Crystal, Symmetry, Case, Functional, Remark, Result, experimental value
amorphous Fe56Ta19P17Nb8, -, -, DFT (r2SCAN), a learned potential made the glass, gravimetric density 9.719 g/cc; mean coordination number ⟨r⟩ 12.22; mean bond distance 2.668 Å; per-atom formation energy -0.137 eV atom⁻¹, -
LiNbIrGa, "F-43m, No. 216", -, r2SCAN+rVV10, -, volumetric mass density 10.54 g/cc; formation energy ΔE_cp relative to the most competing phases -94 meV per atom; cohesive energy E_c 5.41 eV atom⁻¹, -
Ca2HfSe4, I4/mmm, -, hybrid DFT (HSE06), -, volumetric mass density 4.895 g/cc; mean nearest-neighbour (NN) spacing 2.638 Å; cell parameter a 5.107 Å; c 14.95 Å; mean distance d_avg of the 9 nearest atoms from the Ca site 3.394 Å, -
cuprous aluminate, "R-3m, No. 166", -, DFT (r2SCAN), -, volumetric mass density 5.51 g/cc; cohesive energy E_c 5.29 eV atom⁻¹, density 5.06 g/cm³ (delafossite)
Ba2Pt3O8, "C2/m, No. 12", -, DFT (r2SCAN), -, volumetric mass density 8.22 g/cc; formation energy ΔE_cp relative to the most competing phases 36 meV per atom; cohesive energy E_c 4.82 eV atom⁻¹, -
Na3AgCl3Br, "Pm-3m, No. 221", -, DFT (r2SCAN), -, volumetric mass density 3.311 g/cc; mean nearest-neighbour (NN) spacing 2.834 Å; cell parameter a 5.668 Å; mean separation ⟨d⟩ between sodium and its 6 closest neighbors 2.834 Å; mean separation ⟨d⟩ between silver and its 6 closest neighbors 2.834 Å, -
Mg12Cd2Zn4Ni3O21, "P-3m1, No. 164", -, r2SCAN+U, -, volumetric mass density 5.26 g/cc; formation energy ΔE_cp relative to the most competing phases 46 meV per atom, -
Hg2CdSeTe2, P3m1, -, DFT (r2SCAN), -, volumetric mass density 7.035 g/cc; mean nearest-neighbour (NN) spacing 2.763 Å; cell parameter a 4.554 Å; c 11.14 Å; mean distance d_avg of the 4 nearest atoms from the Cd site 2.759 Å, -
LaCu4Al, "Cmmm, No. 65", -, DFT (r2SCAN), -, volumetric mass density 7.17 g/cc; formation energy ΔE_cp relative to the most competing phases -4 meV per atom; cohesive energy E_c 4.13 eV atom⁻¹; D(E_F) 0.48 per eV per atom, -
In6Ga2Bi, C2/m, -, DFT (r2SCAN), -, volumetric mass density 7.39 g/cc, -
Hf0.53Zr0.32Ti0.15O2 glass, -, -, r2SCAN+rVV10, a learned potential made the glass, gravimetric density 7.517 g/cc; elastic modulus (E) 160.289 GPa; average number of nearest neighbors per cation 6.475; mean bond distance 2.097 Å; per-atom formation energy -3.655 eV atom⁻¹, -
Ti2CrPt, "Ama2, No. 40", -, DFT (r2SCAN), not the ground state; doubtful, volumetric mass density 9.393 g/cc; mean nearest-neighbour (NN) spacing 2.525 Å; cell parameter a 5.016 Å; unit-cell edge length b 6.946 Å; c 6.958 Å; mean distance d_avg of the 14 nearest atoms from the Cr site 2.874 Å, -
Ta3Ti3Ge2, "R32, No. 155", superlattice period 1 + 1, DFT (r2SCAN), -, volumetric mass density 10.47 g/cc; mean nearest-neighbour (NN) spacing 2.616 Å; cell parameter a 7.204 Å; c 8.806 Å; mean separation ⟨d⟩ between titanium and its 14 closest neighbors 2.962 Å; mean separation ⟨d⟩ between tantalum and its 14 closest neighbors 2.955 Å, -
YZn3, "Pm-3m, No. 221", -, DFT (PBEsol), -, volumetric mass density 6.435 g/cc; mean nearest-neighbour (NN) spacing 2.963 Å; cell parameter a 4.190 Å; mean distance d_avg of the 12 nearest atoms from the Zn site 2.963 Å, -
Co2(TeO3)F2, "Pnma, No. 62", -, r2SCAN+U, -, volumetric mass density 5.47 g/cc; formation energy ΔE_cp relative to the most competing phases -21 meV per atom, -
Si0.95Zn0.05O1.95 glass, -, -, r2SCAN+rVV10, a learned potential made the glass, specific mass 2.31 g/cc, -